DFT results

Task: estimate the r²SCAN with HSE06 band edges result for a H interstitial defect (H$_{i}$) in monoclinic K$_{2}$Ca$_{6}$Si$_{4}$O$_{15}$ (P2/c, no. 13) (optimal growth conditions for forming the defect).
Answer: midgap formation energy 1.44 eV

Q: What does r²SCAN with HSE06 band edges give for a vacancy on the vanadium sublattice (v$_{V}$) in zircon-type YVO$_{4}$ (optimal growth conditions for forming the defect) (remark: further charges may be stable)?
A: The midgap formation energy is 5.57 eV.

Q: What does r²SCAN with HSE06 band edges give for Al on Zn's site in Mg2ZnO3 (Cmc21) (in the growth that favours it most) (remark: further charges may be stable)?
A: The midgap formation energy is -0.79 eV.

Task: estimate the r²SCAN with HSE06 band edges result for Cu on Ti's site in Cu2TiSe3 (C2/m) (in the growth that favours it most) (remark: further charges may be stable).
Answer: midgap formation energy 1.08 eV